Computed values

Calculations on Cl_O in Ba2DyNbO6 (Fm-3m) (8.33% Cl doping) with DFT-PBEsol yield a mean distance from the doped site to its 2 nearest neighbours of 2.594 Å and a change in volume per atom of 9.242 %.